{"compound": "MnPS3", "space_group": "C2/m", "method": "revPBE+D3", "remark": "D3 may have made this false", "unit cell volume [Å³]": 373.2, "number of formula units Z": 4, "volume per atom [Å³]": 18.66}
{"compound": "HfZr2TiO8", "space_group": "P2", "method": "MACE-MPA-0 (machine-learned potential)", "cell volume V (12 atoms) [Å³]": 168.0}
{"compound": "KLaHf2O6", "space_group": "Amm2", "method": "GGA-PBEsol", "unit-cell volume [Å³]": 272.6, "number of formula units Z": 2}
{"compound": "Bi7MnSb24Se48", "space_group": "Cm", "method": "r2SCAN+rVV10", "cell volume (160 atoms) [Å³]": 4526}
{"compound": "Na2SrMgBi2", "space_group": "P-4m2", "method": "MS-B86bl", "cell volume [Å³]": 212.5, "number of atoms in the cell": 6}
{"compound": "SrMnBi2", "space_group": "P4/nmm", "method": "GGA-PBEsol", "cell volume V [Å³]": 227.0, "number of formula units Z": 2}
{"compound": "BeB2N2", "space_group": "P3m1", "method": "r²SCAN", "unit cell volume [Å³]": 32.35, "number of formula units Z": 1}
{"compound": "cubic perovskite AgNiF3", "method": "r2SCAN+U", "unit cell volume (5 atoms) [Å³]": 61.55}
{"compound": "BaZnSbAs", "space_group": "P4/nmm", "method": "GGA-PBE", "volume of the unit cell (8 atoms) [Å³]": 222.8}
{"compound": "Ti2W", "space_group": "P-3m1", "method": "r²SCAN", "volume of the conventional unit cell [Å³]": 49.02, "number of atoms in the cell": 3}
{"compound": "ScBN2", "space_group": "P-6m2", "method": "vdW-DF-cx", "volume of the unit cell (4 atoms) [Å³]": 53.35, "volume per atom [Å³]": 13.34}
{"compound": "TlInAsBr", "space_group": "Fmmm", "method": "GGA-PBE", "volume of the conventional unit cell [Å³]": 991.9, "number of formula units Z": 8}
{"compound": "antifluorite Li2Te", "space_group": "Fm-3m", "method": "PBE+D3", "cell volume (12 atoms) [Å³]": 256.0, "volume per atom [Å³]": 21.33}
{"compound": "LiFeNbO4", "space_group": "Imma", "method": "GGA-PBE", "unit-cell volume (28 atoms) [Å³]": 322.6}
{"compound": "Ti2RuMoC4", "space_group": "P2/m", "method": "r²SCAN", "unit cell volume [Å³]": 80.42, "number of atoms in the cell": 8}
{"compound": "MgCd2HgSe4", "space_group": "Amm2", "method": "PET-MAD-S 1.6 (machine-learned potential)", "unit-cell volume [Å³]": 454.6, "number of formula units Z": 2}
{"compound": "LiAgBa2O4", "space_group": "P4/mmm", "method": "r2SCAN+rVV10", "volume of the conventional unit cell (Z = 1) [Å³]": 126.1}
{"compound": "BaGaGe2As3", "space_group": "Pnma", "method": "r2SCAN+rVV10", "cell volume V (28 atoms) [Å³]": 680.1, "volume per atom [Å³]": 24.29}
{"compound": "CaAuAs", "space_group": "Amm2", "method": "HSE", "volume of the unit cell [Å³]": 137.5, "number of formula units Z": 2, "volume per atom [Å³]": 22.92}
{"compound": "LiAu2Al2", "space_group": "P-3m1", "method": "r²SCAN", "unit cell volume [Å³]": 84.65, "number of atoms in the cell": 5, "volume per atom [Å³]": 16.93}
{"compound": "Sb2NaTe4", "space_group": "P3m1", "method": "r2SCAN+rVV10", "cell volume V (Z = 1) [Å³]": 231.8}
{"compound": "CdCu3S4", "space_group": "P4mm", "method": "LDA", "cell volume [Å³]": 146.1, "number of atoms in the cell": 8}
{"compound": "Mg6Ga2N", "space_group": "Fm-3m", "method": "AM05", "cell volume V [Å³]": 631.9, "number of atoms in the cell": 36}
{"compound": "Ta2PdNiSi4", "space_group": "Pm", "method": "SCAN+rVV10", "cell volume [Å³]": 114.3, "number of atoms in the cell": 8, "volume per atom [Å³]": 14.29}